C12H20O4 (P21) | r²SCAN+rVV10 shifted to the HSE06 gap | zero-frequency electronic refractive index: 1.61 | high-frequency dielectric constant: 2.59 | index of refraction n for 589 nm light: 1.62 | optical anisotropy Δn in the long-wavelength limit: 0.036 | birefringence (λ = 589 nm): 0.036 | reciprocal dispersive power: 73
ScPaVO6 (C2) | r²SCAN shifted to the HSE06 gap | zero-frequency electronic refractive index: 2.19 | high-frequency dielectric constant: 4.79 | index of refraction n for 589 nm light: 2.27 | optical anisotropy Δn in the long-wavelength limit: 0.080 | birefringence (λ = 589 nm): 0.096 | reciprocal dispersive power: 15
CaAu2Br8 (I422) | r²SCAN+rVV10 shifted to the HSE06 gap | zero-frequency electronic refractive index: 2.53 | high-frequency dielectric constant: 6.39 | index of refraction n for 589 nm light: 3.16 | optical anisotropy Δn in the long-wavelength limit: 0.455 | birefringence (λ = 589 nm): 1.818 | lowest photon energy with direct absorption coefficient α_dir ≥ 1 μm⁻¹: 1.51 eV
Na3Ni2OsO6 (C2/m) | r²SCAN+U shifted to the HSE06 gap | zero-frequency electronic refractive index: 2.08 | high-frequency dielectric constant: 4.32 | index of refraction n for 589 nm light: 2.18 | optical anisotropy Δn in the long-wavelength limit: 0.201 | birefringence (λ = 589 nm): 0.254 | lowest photon energy with direct absorption coefficient α_dir ≥ 1 μm⁻¹: 3.08 eV
CdScF5 (C2/c) | r²SCAN shifted to the HSE06 gap | zero-frequency electronic refractive index: 1.48 | high-frequency dielectric constant: 2.20 | index of refraction n for 589 nm light: 1.49 | optical anisotropy Δn in the long-wavelength limit: 0.038 | birefringence (λ = 589 nm): 0.040 | reciprocal dispersive power: 72
KLiO (Cmce) | r²SCAN shifted to the HSE06 gap | zero-frequency electronic refractive index: 1.66 | high-frequency dielectric constant: 2.76 | index of refraction n for 589 nm light: 1.69 | optical anisotropy Δn in the long-wavelength limit: 0.121 | birefringence (λ = 589 nm): 0.135 | reciprocal dispersive power: 30
Ba2CePoO6 (R-3) | r²SCAN shifted to the HSE06 gap + SOC | zero-frequency electronic refractive index: 2.26 | high-frequency dielectric constant: 5.10 | index of refraction n for 589 nm light: 2.39 | optical anisotropy Δn in the long-wavelength limit: 0.032 | birefringence (λ = 589 nm): 0.029 | reciprocal dispersive power: 11
Fr2NbOF5 (I4mm) | r²SCAN shifted to the HSE06 gap | zero-frequency electronic refractive index: 1.56 | high-frequency dielectric constant: 2.44 | index of refraction n for 589 nm light: 1.57 | optical anisotropy Δn in the long-wavelength limit: 0.084 | birefringence (λ = 589 nm): 0.091 | reciprocal dispersive power: 59